Crystal  Symmetry  Method  Result
neodymium(III) iodate  P2₁/c  r2SCAN  single-crystal elastic constant C46 4.3 GPa
SrLa2SnN4  Cmcm  r2SCAN  single-crystal elastic constant C44 18.6 GPa; single-crystal elastic constant C55 57.5 GPa; single-crystal elastic constant C66 31.5 GPa
Zr₆C₃O₂  C2/m  r2SCAN  single-crystal elastic constant C44 109 GPa; single-crystal elastic constant C55 122 GPa; single-crystal elastic constant C66 121 GPa; single-crystal elastic constant C15 -6.9 GPa; single-crystal elastic constant C25 7.5 GPa; single-crystal elastic constant C35 -1.5 GPa
C54 TiGe2  Fddd  r2SCAN  single-crystal elastic constant C44 66.5 GPa; single-crystal elastic constant C55 90.9 GPa; single-crystal elastic constant C66 90.7 GPa
Ba5Sb3O  I4/mcm  r2SCAN+rVV10  single-crystal elastic constant C11 58.7 GPa; single-crystal elastic constant C12 11.4 GPa; single-crystal elastic constant C13 21.7 GPa; single-crystal elastic constant C33 49.2 GPa; single-crystal elastic constant C44 26.4 GPa; single-crystal elastic constant C66 20.4 GPa
Ba5Ge2Te2  Cmce  r2SCAN+rVV10  single-crystal elastic constant C44 21.2 GPa; single-crystal elastic constant C55 17.7 GPa; single-crystal elastic constant C66 10.9 GPa
HoCuW2O8  P2/c  r2SCAN  single-crystal elastic constant C44 24.9 GPa; single-crystal elastic constant C55 33.2 GPa; single-crystal elastic constant C66 55.5 GPa; single-crystal elastic constant C15 -7.6 GPa; single-crystal elastic constant C25 35.7 GPa; single-crystal elastic constant C35 -0.9 GPa
IrMnBiO₆  P4₂nm  r2SCAN+U  single-crystal elastic constant C11 186 GPa; single-crystal elastic constant C12 128 GPa; single-crystal elastic constant C13 123 GPa; single-crystal elastic constant C33 313 GPa; single-crystal elastic constant C44 36.1 GPa; single-crystal elastic constant C66 151 GPa
C₂₁H₂₈Cl₆O₃  P1  r2SCAN+rVV10  single-crystal elastic constant C24 -1.7 GPa; single-crystal elastic constant C25 0.2 GPa; single-crystal elastic constant C26 -0.7 GPa; single-crystal elastic constant C34 -5.5 GPa; single-crystal elastic constant C35 4.5 GPa; single-crystal elastic constant C36 -3.3 GPa
BaSrCu4Si2  P-6m2  r2SCAN  single-crystal elastic constant C11 164 GPa; single-crystal elastic constant C12 54.9 GPa; single-crystal elastic constant C13 21.1 GPa; single-crystal elastic constant C33 108 GPa; single-crystal elastic constant C44 12.0 GPa
Al₉CrO₁₈B₂  P1  r2SCAN+U  single-crystal elastic constant C24 -2.6 GPa; single-crystal elastic constant C25 -1.3 GPa; single-crystal elastic constant C26 0.9 GPa; single-crystal elastic constant C34 0.4 GPa; single-crystal elastic constant C35 -0.8 GPa; single-crystal elastic constant C36 1.9 GPa
Ga₅IrTi₆  Immm  r2SCAN  single-crystal elastic constant C11 198 GPa; single-crystal elastic constant C12 113 GPa; single-crystal elastic constant C13 103 GPa; single-crystal elastic constant C22 206 GPa; single-crystal elastic constant C23 88.8 GPa; single-crystal elastic constant C33 207 GPa
MnV5(PO4)6  P1  r2SCAN+U  single-crystal elastic constant C45 -0.7 GPa; single-crystal elastic constant C46 -7.0 GPa; single-crystal elastic constant C56 6.7 GPa
CaCuGe2O6  P21/c  r2SCAN  single-crystal elastic constant C11 206 GPa; single-crystal elastic constant C12 82.3 GPa; single-crystal elastic constant C13 65.7 GPa; single-crystal elastic constant C22 180 GPa; single-crystal elastic constant C23 79.4 GPa; single-crystal elastic constant C33 185 GPa
C₂₂H₂₄O₆S₂  P-1  r2SCAN+rVV10  single-crystal elastic constant C24 3.2 GPa; single-crystal elastic constant C25 1.1 GPa; single-crystal elastic constant C26 -0.9 GPa; single-crystal elastic constant C34 2.5 GPa; single-crystal elastic constant C35 2.8 GPa; single-crystal elastic constant C36 2.6 GPa
Pb₂SiSe₄  P2₁/c  r2SCAN+rVV10  single-crystal elastic constant C46 1.4 GPa